First-principles data

formula & symmetry & functional & spin polarisation of the current [%] & lowest plasma frequency of any direction [eV] & highest plasma frequency of any direction [eV] & resistivity times mean free path [10⁻¹⁶ Ω m²] & resistivity times mean free path, along the best axis [10⁻¹⁶ Ω m²] & resistivity times mean free path, along the worst axis [10⁻¹⁶ Ω m²] \\
\hline
tetragonal Fe2RhPd & #139 & DFT (r2SCAN) & 0.0 & 2.90 & 3.46 & 13.2 & 11.4 & 19.0 \\